First-principles data

## YPd6Sb (space group #123)
DFT (r2SCAN) results
remark: metallic, and in good metals electrons carry most of the heat
electronic thermal conductivity by Wiedemann Franz at 300 K (PBEsol): 21 W/(m K)
bulk over shear modulus: 3.54
longitudinal sound speed: 4.40 km/s
transverse sound speed: 2.00 km/s
mean sound speed: 2.25 km/s
Debye temperature: 262 K
minimum lattice thermal conductivity: 0.72 W/(m K)

## MgTaPt2 (space group P4/mmm)
DFT (r2SCAN) results
remark: metallic, and in good metals electrons carry most of the heat
electronic thermal conductivity by Wiedemann Franz at 300 K: 76 W/(m K)
bulk over shear modulus: 1.84
longitudinal sound speed: 4.44 km/s
transverse sound speed: 2.49 km/s
mean sound speed: 2.77 km/s
Debye temperature: 329 K
minimum lattice thermal conductivity: 0.83 W/(m K)